r2SCAN+rVV10 predicts that C$_{14}$H$_{26}$Cu$_{2}$N$_{4}$O$_{10}$ (No. 2) has an E$_{hull}$ of 142 meV atom⁻¹, an E$_{coh}$ per atom of 4.51 eV atom⁻¹ and a crystallographic density D$_{x}$ of 1.82 g/cm3. r2SCAN+rVV10 gives CuLaCs$_{2}$Br$_{6}$ (No. 164) an E$_{hull}$ of 56 meV atom⁻¹, an E$_{coh}$ per atom of 3.67 eV atom⁻¹ and a crystallographic density D$_{x}$ of 4.58 g/cm3. r2SCAN+rVV10 gives Y$_{2}$NdRb$_{3}$S$_{6}$ (No. 12) (remark: 4f levels left out) an E$_{hull}$ of 3 meV atom⁻¹ and a crystallographic density D$_{x}$ of 3.86 g/cm3. r2SCAN+rVV10 predicts that Tl$_{2}$AsF$_{5}$ (No. 63) has an E$_{hull}$ of 0.0 meV atom⁻¹, an E$_{coh}$ per atom of 3.64 eV atom⁻¹, a crystallographic density D$_{x}$ of 7.06 g/cm3 and a DFT+SOC formation energy of -2.066 eV atom⁻¹. r2SCAN+U predicts that Fe$_{2}$La$_{2}$RaO$_{7}$ (No. 139) has an E$_{hull}$ of 0.0 meV atom⁻¹, a crystallographic density D$_{x}$ of 7.35 g/cm3 and a DFT+SOC formation energy of -2.839 eV atom⁻¹. r²SCAN gives RbNaAgH3 (P21/m) an E$_{hull}$ of 63 meV atom⁻¹, an E$_{coh}$ per atom of 2.07 eV atom⁻¹ and a crystallographic density D$_{x}$ of 3.14 g/cm3. r²SCAN gives EuClF (No. 129) an E$_{hull}$ of 0.0 meV atom⁻¹, an E$_{coh}$ per atom of 4.95 eV atom⁻¹ and a crystallographic density D$_{x}$ of 5.88 g/cm3. r²SCAN predicts that CrNa$_{2}$F$_{8}$ (No. 12) has an E$_{hull}$ of 25 meV atom⁻¹, an E$_{coh}$ per atom of 3.58 eV atom⁻¹ and a crystallographic density D$_{x}$ of 2.89 g/cm3. r2SCAN+rVV10 gives Pm$_{2}$PrTl$_{3}$Te$_{6}$ (No. 12) (remark: 4f levels left out) an E$_{hull}$ of 0.0 meV atom⁻¹, a crystallographic density D$_{x}$ of 7.01 g/cm3 and a DFT+SOC formation energy of -1.216 eV atom⁻¹. r²SCAN predicts that CsAg$_{2}$Se$_{2}$O$_{6}$ (No. 2) has an E$_{hull}$ of 87 meV atom⁻¹, an E$_{coh}$ per atom of 3.40 eV atom⁻¹ and a crystallographic density D$_{x}$ of 4.76 g/cm3. r²SCAN gives CaAl$_{3}$B$_{4}$O$_{12}$ (No. 155) an E$_{hull}$ of 44 meV atom⁻¹, an E$_{coh}$ per atom of 6.47 eV atom⁻¹ and a crystallographic density D$_{x}$ of 3.25 g/cm3. r²SCAN predicts that Sr$_{2}$Fr$_{3}$F$_{7}$ (No. 139) has an E$_{hull}$ of 5 meV atom⁻¹, a crystallographic density D$_{x}$ of 5.74 g/cm3 and a DFT+SOC formation energy of -3.495 eV atom⁻¹. r2SCAN+rVV10 predicts that SnRb$_{2}$Br$_{2}$Cl$_{2}$ (No. 139) has an E$_{hull}$ of 54 meV atom⁻¹, an E$_{coh}$ per atom of 3.18 eV atom⁻¹, a crystallographic density D$_{x}$ of 3.37 g/cm3 and a DFT+SOC formation energy of -1.645 eV atom⁻¹. r2SCAN+rVV10 gives AgCs$_{5}$I$_{4}$ (No. 139) an E$_{hull}$ of 83 meV atom⁻¹, an E$_{coh}$ per atom of 2.65 eV atom⁻¹, a crystallographic density D$_{x}$ of 3.81 g/cm3 and a DFT+SOC formation energy of -1.348 eV atom⁻¹. r2SCAN+rVV10 gives AgLaSe$_{2}$ (No. 14) an E$_{hull}$ of 0.0 meV atom⁻¹, an E$_{coh}$ per atom of 4.73 eV atom⁻¹ and a crystallographic density D$_{x}$ of 6.74 g/cm3. r2SCAN+rVV10 predicts that CdAg$_{2}$GeTe$_{3}$Se (No. 8) has an E$_{hull}$ of 27 meV atom⁻¹, an E$_{coh}$ per atom of 2.95 eV atom⁻¹, a crystallographic density D$_{x}$ of 5.95 g/cm3 and a DFT+SOC formation energy of -0.198 eV atom⁻¹. r²SCAN gives ordered Zr$_{0.5}$Ti$_{0.5}$IrAs (No. 6) an E$_{hull}$ of 11 meV atom⁻¹, an E$_{coh}$ per atom of 6.06 eV atom⁻¹, a crystallographic density D$_{x}$ of 10.27 g/cm3 and a DFT+SOC formation energy of -0.992 eV atom⁻¹. r2SCAN+U predicts that BaCeInBr6 (P-31c) has an E$_{hull}$ of 63 meV atom⁻¹ and a crystallographic density D$_{x}$ of 3.87 g/cm3. r²SCAN predicts that HfPbRa$_{2}$O$_{6}$ (No. 225) has an E$_{hull}$ of 0.0 meV atom⁻¹, an E$_{coh}$ per atom of 5.63 eV atom⁻¹, a crystallographic density D$_{x}$ of 9.96 g/cm3 and a DFT+SOC formation energy of -2.690 eV atom⁻¹. r²SCAN gives AgTlSeO$_{4}$ (No. 82) an E$_{hull}$ of 44 meV atom⁻¹, an E$_{coh}$ per atom of 3.37 eV atom⁻¹, a crystallographic density D$_{x}$ of 5.78 g/cm3 and a DFT+SOC formation energy of -0.654 eV atom⁻¹. r2SCAN+rVV10 predicts that ThPoSe (Pnma) has an E$_{hull}$ of 0.0 meV atom⁻¹, an E$_{coh}$ per atom of 5.47 eV atom⁻¹, a crystallographic density D$_{x}$ of 9.87 g/cm3 and a DFT+SOC formation energy of -1.571 eV atom⁻¹. r²SCAN predicts that Y$_{5}$La$_{11}$O$_{24}$ (No. 5) has an E$_{hull}$ of 26 meV atom⁻¹, an E$_{coh}$ per atom of 7.02 eV atom⁻¹ and a crystallographic density D$_{x}$ of 5.66 g/cm3. r2SCAN+U gives RbFeRu2O8 (C2/m) an E$_{hull}$ of 91 meV atom⁻¹ and a crystallographic density D$_{x}$ of 4.01 g/cm3. r2SCAN+rVV10 predicts that NaCu2HfCl8 (P-1) has an E$_{hull}$ of 33 meV atom⁻¹, an E$_{coh}$ per atom of 3.77 eV atom⁻¹, a crystallographic density D$_{x}$ of 3.51 g/cm3 and a DFT+SOC formation energy of -1.554 eV atom⁻¹.